At the r2SCAN shifted to the HSE06 gap level, HfSc2K2S6 (space group C2/m) shows a refractive index at long wavelengths of 2.29, an electronic permittivity of 5.24, a refractive index at 589 nm of 2.44, a birefringence at long wavelengths of 0.208, a birefringence at 589 nm of 0.286 and a Abbe number of 10.
At the HSE06+SOC level, hole transport in HfNbP3O12 (space group R3c) (remark: The holes are so heavy that they may hop rather than move in bands, which the calculation assumes) shows a highest power factor over relaxation time (300 K) of 8.9 ×10¹⁰ W/(m K² s), a highest power factor over relaxation time (600 K) of 10 ×10¹⁰ W/(m K² s) and a highest power factor over relaxation time (900 K) of 11 ×10¹⁰ W/(m K² s).
At the r²SCAN level, Zn2AuCa4 (space group I4/mmm) shows a states at Fermi level with spin-orbit coupling of 0.58 per eV per atom.
According to GGA-PBEsol, In3B3P2Sb3As (space group P1) has a density of states within about 0.4 eV of the Fermi level of 0.238 states/eV per atom.
At the r²SCAN level, the neutral Vac_Ga defect in Ga2Nb3 (space group P4/mbm) (Ga-rich) shows a formation energy of 3.52 eV.
According to LDA, ZnCaSi2 (space group R-3m) (remark: doubtful) has a density of states within about 0.2 eV of the Fermi level of 0.373 states/eV per atom.
At the r2SCAN+rVV10 and r2SCAN level, SbAsP2 (space group Cm) (remark: signs depend on the cell's orientation) shows a piezoelectric stress coefficient (e31) of 0.23 C/m², a piezoelectric stress coefficient (e32) of -0.27 C/m², a piezoelectric stress coefficient (e33) of -0.65 C/m² and a piezoelectric stress coefficient (e35) of 0.18 C/m².
At the r²SCAN level, Ca2ZnIn5 (space group I4/mmm) shows a states at the Fermi level of 0.43 per eV per atom.
At the r2SCAN with HSE06 band edges level, Ir3Sr in contact with a-HfO2 (remark: a learned potential made the glass; doubtful) shows a hole barrier of 4.277 eV.
At the r2SCAN+U+rVV10 level, NiLiCs2Cl6 (space group P-3m1) shows a plasma frequency of 0.84 eV, a rms Fermi velocity of 1.43 ×10⁵ m/s, a resistivity times mean free path of 105 ×10⁻¹⁶ Ω m², a lowest plasma frequency of 0.17 eV, a highest plasma frequency of 1.02 eV and a resistivity times mean free path along best axis of 71.4 ×10⁻¹⁶ Ω m².
At the GGA-PBEsol level, Si3P4 (space group P31c) shows a calculated band gap of 0.70 eV.
At the r²SCAN level, a configurationally random alloy of AgAl0.875Ga0.125Se2 (space group I-42d) shows a mixing energy of 0.3 meV/atom, an interaction parameter of 0.013 eV per shared site, a density of 5.02 g/cm³ and a volume above Vegard's law of 0.0 %.
According to r²SCAN, PdRh4Hf5 (space group P4/mmm) has a width of hyperbolic range of 0.00 eV and a mean interband ε2 from 800 to 2500 nm of 30.
At the GGA-PBEsol level, Sn6Ag3Ni2Co (space group Pm) shows a mean distance from the Sn site to its first shell of neighbours of 3.028 Å.
At the r2SCAN+rVV10 level, TmNa3I6 (space group C2) shows a hole mass (at 4° from the normal to the ab plane) of 0.94 m_e, a hole mass (at 4° from a) of 2.5 m_e and a hole mass (along b) of 3.4 m_e.
According to r2SCAN+rVV10, C7H6BFO3 (space group P-1) has an electron mass (at 8° from a) of 5.5 m_e, an electron mass (at 7° from the normal to the ac plane) of 14 m_e and an electron mass (at 17° from c) of 28 m_e.
At the r2SCAN+U level, the (111) surface of wolframite-type NiMoO4 (space group P2/c) (ending in O over O and O) shows a surface energy of 0.75 J/m2.
According to r²SCAN, the neutral Vac_B defect in CaB2NbO6 (space group R-3) (40-atom cell) has a mean outward shift of the defect site's first shell of neighbours of 0.333 Å and a largest shift of a host atom of 0.357 Å.
At the r²SCAN level, NaAuSn (space group Pnma) shows a permittivity at 633 nm (ε1) of -4.0 and a permittivity at 633 nm (ε2) of 24.
At the r2SCAN+rVV10 level, NbTlOI4 (space group C2) shows an electron mass within layers of 0.49 m_e, an electron density of states mass of 2.4 m_e, an effective density of conduction states at 300 K of 9.2e+19 per cm³, a distance to the next conduction band of 2.12 eV, a hole mass of 0.64 m_e and a hole mass within layers of 0.55 m_e.
According to r²SCAN, PtNi2V (space group I-4m2) has an absorption of a small sphere in water (400 to 700 nm) of 6.6 μm²/μm³ and an absorption of a small sphere in water (700 to 1350 nm) of 2.6 μm²/μm³.
At the r2SCAN+rVV10 level, AuGdSrTe2Se (space group Cmcm) shows a sizes of spin moments (with spin-orbit coupling, Gd) of 6.97 μB.
According to r2SCAN+rVV10, Y2OTe2 (space group Ibam) has an electrons per atom (filled shells, Y 4d) of 1.6, a band centre from the valence band top (filled shells, Y 4d) of -3.69 eV, an electrons per atom (filled shells, O 2p) of 4.9, a band centre from the valence band top (filled shells, O 2p) of -4.76 eV, an electrons per atom (filled shells, Te 5s) of 1.7 and a band centre from the valence band top (filled shells, Te 5s) of -10.94 eV.
At the r2SCAN+rVV10 level, C18H42N4O4 (space group P-1) shows an elastic constant (C44) of 14.4 GPa, an elastic constant (C55) of 6.5 GPa, an elastic constant (C66) of 9.5 GPa, an elastic constant (C14) of -8.8 GPa, an elastic constant (C15) of 3.8 GPa and an elastic constant (C16) of -6.4 GPa.